DFT results

Q: What does r2SCAN+rVV10 give for monoclinic Sr2SnWO6 (P21)?
A: The unit cell volume (20 atoms) is 303.8 Å³.

Q: What does r2SCAN meta-GGA give for rhombohedral Zn2Pt3 (R-3m)?
A: The volume of the unit cell (hexagonal axes, Z = 3) is 222.0 Å³ and the volume per atom is 14.80 Å³.

Q: What does SevenNet-0 (machine-learned potential) give for tetragonal Ac2HfN2O2 (I4/mmm)?
A: The conventional cell volume is 235.0 Å³, the number of atoms in the cell is 14 and the volume per atom is 16.79 Å³.

Task: estimate the r2SCAN meta-GGA result for cubic Y2NiRh (Fm-3m).
Answer: unit cell volume (16 atoms) 313.6 Å³ and volume per atom 19.60 Å³

Q: What does DFT (PBEsol) give for tetragonal Cu3In (I4/mmm)?
A: The conventional cell volume is 108.8 Å³, the number of formula units Z is 2 and the volume per atom is 13.61 Å³.

Task: estimate the r2SCAN+rVV10 result for NiFe2Se3 (R-3c).
Answer: unit-cell volume (hexagonal axes, 36 atoms) 616.7 Å³

Task: estimate the r2SCAN+rVV10 result for rhombohedral NaTcCl6 (R-3).
Answer: unit cell volume (hexagonal axes) 567.4 Å³ and number of formula units Z 3

Q: What does HISS give for tetragonal RhPdZnAl (P4mm)?
A: The cell volume V (Z = 1) is 54.10 Å³.

Q: What does DFT (PBEsol) give for hexagonal Sr2Zn6Ga3 (P-62m)?
A: The cell volume (11 atoms) is 215.5 Å³.

Q: What does HSE06 hybrid DFT give for cubic BaSrIn2O6 (Fm-3m)?
A: The unit cell volume is 577.2 Å³ and the number of formula units Z is 4.

Q: What does TPSSh give for trigonal Pd3PtAg2S6 (P-3m1)?
A: The conventional cell volume (12 atoms) is 222.5 Å³.

Q: What does r2SCAN meta-GGA give for Sc3PuS4 (R-3m)?
A: The conventional cell volume (hexagonal axes) is 451.2 Å³ and the number of formula units Z is 3.